{"compound": "β-germanium(IV) selenide", "space_group": "P2_1/c, #14", "method": "HSE06+D3", "cell volume [Å³]": 1330, "number of formula units Z": 16}
{"compound": "In2Ba3As3P", "space_group": "C2, #5", "method": "r2SCAN", "cell volume [Å³]": 1154, "number of formula units Z": 4, "volume per atom [Å³]": 32.05}
{"compound": "Y6Ga2Bi", "space_group": "Immm", "method": "r2SCAN", "cell volume [Å³]": 1009, "number of formula units Z": 4}
{"compound": "FeMgP4O12", "space_group": "C2/c, #15", "method": "r²SCAN+U", "cell volume [Å³]": 863.3, "number of formula units Z": 4}
{"compound": "AgLa5Te4", "space_group": "I4/m, #87", "method": "r2SCAN", "cell volume (20 atoms) [Å³]": 675.0}
{"compound": "rock-salt germanium(II) sulfide", "method": "LDA", "cell volume [Å³]": 147.7, "number of atoms in the cell": 8, "volume per atom [Å³]": 18.47}
{"compound": "Sn2In2LiNa", "space_group": "P-4m2, #115", "method": "r2SCAN", "cell volume [Å³]": 161.1, "number of formula units Z": 1}
{"compound": "ZnAgCuGeSe4", "space_group": "C2, #5", "method": "r2SCAN", "cell volume [Å³]": 372.7, "number of atoms in the cell": 16}
{"compound": "Sc2S3", "space_group": "R-3", "method": "MACE-MPA-0 (machine-learned potential)", "cell volume (hexagonal axes) [Å³]": 654.4, "number of formula units Z": 6}
{"compound": "ScNbP2", "space_group": "R3m", "method": "HSE06", "cell volume (hexagonal axes, 12 atoms) [Å³]": 204.0}
{"compound": "Ba3Zn2Sn3", "space_group": "Cmcm", "method": "r2SCAN", "cell volume [Å³]": 1078, "number of atoms in the cell": 32}
{"compound": "Au3Ca2As", "space_group": "Fmmm, #69", "method": "r2SCAN", "cell volume (48 atoms) [Å³]": 1084}
{"compound": "Bi3Al2Ga", "space_group": "Pmn2_1, #31", "method": "r2SCAN", "cell volume [Å³]": 387.0, "number of formula units Z": 2, "volume per atom [Å³]": 32.25}
{"compound": "GeSc4Se7", "space_group": "P-3m1", "method": "r²SCAN+rVV10", "cell volume [Å³]": 287.5, "number of formula units Z": 1}
{"compound": "Cd3ZnSe4", "space_group": "I-42m, #121", "method": "r²SCAN+D4", "cell volume [Å³]": 389.0, "number of formula units Z": 2, "volume per atom [Å³]": 24.31}
{"compound": "HgPd2MgSr", "space_group": "I-4m2, #119", "method": "PBEsol", "cell volume (Z = 2) [Å³]": 217.8, "volume per atom [Å³]": 21.78}